Computed values

Formula & Space group & System & Method & WF [eV] & observed \\
\hline
CaNiZnSi2 & I-4m2 & (101) face, outermost layer Zn, subsurface Si & r2SCAN & 4.55 & - \\
Cu2In2Sb & C2/m & (100) surface, 17.2 Å film & LDA & 4.26 & - \\
Hf4MoPd & P4/mmm & (110) face, 9.4 Å thin film & r2SCAN+D3(BJ) & 4.30 & - \\
Y4PdGa12 & Im-3m & (110) surface, ending in half a plane of Ga over 2 Ga and Y2Ga2 & r2SCAN & 4.19 & - \\
Os2TaAl & Fm-3m & (331) face & r2SCAN & 4.67 & - \\
MnFeGe & P-3m1 & (10-12) surface & r2SCAN & 4.43 & - \\
Y3Te2Se & I4/mmm & (110) face, 5.9 Å thin film & HSE06 & 3.16 & - \\
CoAlSi & P21/m & (001) face, spin-restricted & r2SCAN & 3.89 & - \\
LaIr3B2 & P6/mmm & (10-11) surface, ending in Ir over B & r2SCAN & 3.96 & - \\
Nb3B4 & Immm & (011) face, outermost layer B, subsurface B and B & r2SCAN & 5.44 & Nb3B4 (Immm): work function 3.88 eV (extrapolated to 0 K from linear high-temperature dependence) \\
MnCu4Sn & F-43m & (110) face, outermost layer MnCu2Sn, subsurface 2 Cu & r2SCAN & 4.40 & - \\
GaIrO4 & I41md & (101) face, outermost layer O, subsurface IrO2, O and Ir & r2SCAN & 6.22 & - \\
Nb3As & P42/n & (130) surface & r2SCAN+rVV10 & 3.83 & - \\
NbCoAs & Pnma & (100) face, outermost layer Nb, subsurface Co & r2SCAN & 3.92 & - \\
Ge5Si11 & Cm & (112) surface, ending in Ge2Si6 over Ge3Si5 & r2SCAN & 4.92 & - \\
BaPd2Sb2 & I4/mmm & (001) face, outermost layer half a layer of Ba, subsurface Sb & r2SCAN+rVV10 & 2.05 & - \\